Simulation summary

crystal & symmetry & system & method & remark & energy of formation [eV per atom] \\
\hline
monoclinic LaTaO$_{4}$ (lanthanum tantalum oxide) & C2/c, monoclinic & - & DFT-r2SCAN & - & -3.5 \\
tetragonal LaIrSi$_{3}$ (lanthanum iridium silicide) & I4mm, tetragonal & - & DFT-r2SCAN & - & -0.9 \\
orthorhombic intermetallic NbMoIr$_{5}$Pt & Amm2, orthorhombic & - & DFT (LDA) & - & -0.5 \\
BeB2O4 & Pna21 & - & DFT-r2SCAN & - & -2.7 \\
TiBrCl2 & Cmcm & - & r²SCAN+U+rVV10 & - & -1.7 \\
orthorhombic RbTlTa$_{2}$O$_{6}$ (rubidium thallium tantalum oxide) & Imma, orthorhombic & - & DFT-r2SCAN & - & -2.7 \\
Be2BrF3 & C2 & - & DFT-r2SCAN & - & -2.9 \\
orthorhombic GdAg$_{4}$Si$_{2}$ (gadolinium silver silicide) & Cmmm, orthorhombic & - & DFT-r2SCAN & - & -0.3 \\
trigonal intermetallic NiCuAl & P3m1, trigonal & - & RPBE & doubtful: it includes the strain energy of another functional's geometry & -0.1 \\
VAsBr & - & ultrathin sheet & MACE-MPA-0 (machine-learned potential) & doubtful: it includes the strain energy of another functional's geometry & -0.4 \\
orthorhombic BaZnSbP & Imm2, orthorhombic & - & DFT-r2SCAN & - & -0.8 \\
orthorhombic ScPd$_{5}$H$_{3}$ (scandium palladium hydride) & Amm2, orthorhombic & - & DFT-PBEsol & - & -0.5 \\